{"compound": "Ca3Al2As4", "space_group": "C2/c, no. 15", "system": "absolute temperature 300 K", "method": "r2SCAN meta-GGA", "median free path (heat carriers) [nm]": 21, "median speed (heat carriers) [km/s]": 2.7, "median lifetime (heat carriers) [ps]": 7.0}
{"compound": "SrCaCo(PO4)2", "space_group": "P-1, no. 2", "system": "absolute temperature 300 K", "method": "r²SCAN+U", "median free path (heat carriers) [nm]": 17, "median speed (heat carriers) [km/s]": 2.8, "median lifetime (heat carriers) [ps]": 5.4}
{"compound": "Ba3ZnRu2O9", "space_group": "P-3m1, no. 164", "system": "absolute temperature 300 K", "method": "r2SCAN meta-GGA", "median free path (heat carriers) [nm]": 21, "median speed (heat carriers) [km/s]": 2.9, "median lifetime (heat carriers) [ps]": 6.2}
{"compound": "ZnTeO4", "space_group": "C2/c, no. 15", "system": "absolute temperature 600 K", "method": "r2SCAN meta-GGA", "median free path (heat carriers) [nm]": 11, "median speed (heat carriers) [km/s]": 3.0, "median lifetime (heat carriers) [ps]": 3.4}
{"compound": "magnesium iodate", "space_group": "P21, no. 4", "system": "absolute temperature 300 K", "method": "r2SCAN meta-GGA", "median free path (heat carriers) [nm]": 24, "median speed (heat carriers) [km/s]": 2.3, "median lifetime (heat carriers) [ps]": 9.6}
{"compound": "AgNiGaF6", "space_group": "P-31c", "system": "at 600 K", "method": "r²SCAN+U", "median free path (heat carriers) [nm]": 3.0, "median speed (heat carriers) [km/s]": 1.8, "median lifetime (heat carriers) [ps]": 1.7}
{"compound": "Fr3Fe2Cl9", "space_group": "P63/mmc, no. 194", "system": "absolute temperature 300 K", "method": "r²SCAN+U+rVV10", "median free path (heat carriers) [nm]": 29, "median speed (heat carriers) [km/s]": 1.3, "median lifetime (heat carriers) [ps]": 21}
{"compound": "α-elemental boron", "system": "absolute temperature 300 K", "method": "r2SCAN meta-GGA", "median free path (heat carriers) [nm]": 250, "median speed (heat carriers) [km/s]": 8.8, "median lifetime (heat carriers) [ps]": 30}
{"compound": "ZnInAlTe2Se2", "space_group": "P1, no. 1", "system": "absolute temperature 600 K", "method": "r²SCAN+rVV10", "median free path (heat carriers) [nm]": 43, "median speed (heat carriers) [km/s]": 1.9, "median lifetime (heat carriers) [ps]": 20}
{"compound": "La2OSeF2", "space_group": "P63/m, no. 176", "system": "absolute temperature 600 K", "method": "r2SCAN meta-GGA", "median free path (heat carriers) [nm]": 12, "median speed (heat carriers) [km/s]": 2.1, "median lifetime (heat carriers) [ps]": 5.2}
{"compound": "Pr3Au3Bi4", "space_group": "I-43d, no. 220", "system": "absolute temperature 300 K", "method": "r²SCAN+rVV10", "median free path (heat carriers) [nm]": 56, "median speed (heat carriers) [km/s]": 1.7, "median lifetime (heat carriers) [ps]": 30}
{"compound": "ZnGeN2", "space_group": "P21/c", "system": "at 600 K", "method": "r2SCAN meta-GGA", "median free path (heat carriers) [nm]": 160, "median speed (heat carriers) [km/s]": 3.5, "median lifetime (heat carriers) [ps]": 36}
{"compound": "Y2MgSe4", "space_group": "Fd-3m, no. 227", "system": "absolute temperature 600 K", "method": "r²SCAN+rVV10", "median free path (heat carriers) [nm]": 42, "median speed (heat carriers) [km/s]": 2.1, "median lifetime (heat carriers) [ps]": 17}
{"compound": "wurtzite-derived Zn2PN3", "system": "absolute temperature 300 K", "method": "r2SCAN meta-GGA", "median free path (heat carriers) [nm]": 340, "median speed (heat carriers) [km/s]": 4.0, "median lifetime (heat carriers) [ps]": 64}
{"compound": "germanium(IV) sulfide", "space_group": "P42/nmc, no. 137", "system": "absolute temperature 300 K", "method": "r²SCAN+rVV10", "median free path (heat carriers) [nm]": 54, "median speed (heat carriers) [km/s]": 3.7, "median lifetime (heat carriers) [ps]": 13}
{"compound": "FeSeS", "space_group": "P21/c, no. 14", "system": "absolute temperature 300 K", "method": "r2SCAN meta-GGA", "median free path (heat carriers) [nm]": 72, "median speed (heat carriers) [km/s]": 3.8, "median lifetime (heat carriers) [ps]": 18}
{"compound": "BaZnTiSe4", "space_group": "P4/nbm, no. 125", "system": "absolute temperature 300 K", "method": "r²SCAN+rVV10", "median free path (heat carriers) [nm]": 20, "median speed (heat carriers) [km/s]": 1.7, "median lifetime (heat carriers) [ps]": 12}
{"compound": "hawleyite (cadmium(II) sulfide)", "system": "absolute temperature 300 K", "method": "r2SCAN meta-GGA", "median free path (heat carriers) [nm]": 170, "median speed (heat carriers) [km/s]": 1.9, "median lifetime (heat carriers) [ps]": 78}
{"compound": "HfZr2Se6", "space_group": "P-3m1, no. 164", "system": "absolute temperature 600 K", "method": "r²SCAN+rVV10", "median free path (heat carriers) [nm]": 26, "median speed (heat carriers) [km/s]": 2.4, "median lifetime (heat carriers) [ps]": 7.8}
{"compound": "wolframite nickel(II) tungstate", "system": "absolute temperature 600 K", "method": "r²SCAN+U", "median free path (heat carriers) [nm]": 16, "median speed (heat carriers) [km/s]": 2.8, "median lifetime (heat carriers) [ps]": 4.9}
{"compound": "SrGe(BO3)2", "space_group": "R-3", "system": "at 600 K", "method": "r2SCAN meta-GGA", "median free path (heat carriers) [nm]": 19, "median speed (heat carriers) [km/s]": 3.7, "median lifetime (heat carriers) [ps]": 4.9}
{"compound": "BaRuTeO6", "space_group": "P312, no. 149", "system": "absolute temperature 600 K", "method": "r2SCAN meta-GGA", "median free path (heat carriers) [nm]": 9.2, "median speed (heat carriers) [km/s]": 2.5, "median lifetime (heat carriers) [ps]": 4.7}
{"compound": "TiV2O6", "space_group": "Cm", "system": "at 600 K", "method": "r²SCAN+U", "median free path (heat carriers) [nm]": 23, "median speed (heat carriers) [km/s]": 3.9, "median lifetime (heat carriers) [ps]": 4.1}
{"compound": "InPSe3S", "space_group": "P1", "system": "at 300 K", "method": "r²SCAN+rVV10", "median free path (heat carriers) [nm]": 42, "median speed (heat carriers) [km/s]": 1.7, "median lifetime (heat carriers) [ps]": 22}
{"compound": "La2MgSiO6", "space_group": "R-3, no. 148", "system": "absolute temperature 300 K", "method": "r2SCAN meta-GGA", "median free path (heat carriers) [nm]": 4.6, "median speed (heat carriers) [km/s]": 3.0, "median lifetime (heat carriers) [ps]": 2.4}
{"compound": "MgInRhO4", "space_group": "P4122", "system": "at 600 K", "method": "r2SCAN meta-GGA", "median free path (heat carriers) [nm]": 67, "median speed (heat carriers) [km/s]": 3.3, "median lifetime (heat carriers) [ps]": 21}
{"compound": "BaLaAgTe2S", "space_group": "Cmcm, no. 63", "system": "absolute temperature 600 K", "method": "r²SCAN+rVV10", "median free path (heat carriers) [nm]": 14, "median speed (heat carriers) [km/s]": 1.8, "median lifetime (heat carriers) [ps]": 7.5}
{"compound": "ZrTaVO6", "space_group": "P42nm, no. 102", "system": "absolute temperature 600 K", "method": "r²SCAN+U", "median free path (heat carriers) [nm]": 13, "median speed (heat carriers) [km/s]": 3.3, "median lifetime (heat carriers) [ps]": 3.0}
{"compound": "scandium monosilicate", "space_group": "I41/amd, no. 141", "system": "absolute temperature 600 K", "method": "r2SCAN meta-GGA", "median free path (heat carriers) [nm]": 6.1, "median speed (heat carriers) [km/s]": 4.3, "median lifetime (heat carriers) [ps]": 1.7}
{"compound": "LaV(PO4)2", "space_group": "C2, no. 5", "system": "absolute temperature 600 K", "method": "r²SCAN+U", "median free path (heat carriers) [nm]": 3.1, "median speed (heat carriers) [km/s]": 2.9, "median lifetime (heat carriers) [ps]": 1.2}
{"compound": "PdS2O6F2", "space_group": "P-3", "system": "at 300 K", "method": "r²SCAN+rVV10", "median free path (heat carriers) [nm]": 16, "median speed (heat carriers) [km/s]": 2.2, "median lifetime (heat carriers) [ps]": 5.9}
{"compound": "chalcopyrite copper aluminum sulfide", "system": "absolute temperature 600 K", "method": "r2SCAN meta-GGA", "median free path (heat carriers) [nm]": 120, "median speed (heat carriers) [km/s]": 3.1, "median lifetime (heat carriers) [ps]": 29}